First-principles data

[PBE0] Zr₈SbSi₇O₃₂ (I4̄, tetragonal): heat of formation = -3.07 eV per atom
[r2SCAN] Ti₅Nb₂Mn₉Zn₂ (C2, monoclinic): heat of formation = -0.09 eV per atom
[r2SCAN] Hf₂TiCrN₄ (Imma, orthorhombic), Imma chemical order, 46% hetero-pairs: heat of formation = -1.64 eV per atom
[HSE06+D3] BiSb₃Te₆ (R3m, rhombohedral): heat of formation = -0.16 eV per atom